Simulation summary

With DFT (r2SCAN), we obtain for RbLiHgF6 (P312) a cell volume of 155.4 Å³ and a number of atoms in the cell of 9.
With LAK, we obtain for KBC (P63/mmc) a cell volume (Z = 2) of 70.13 Å³.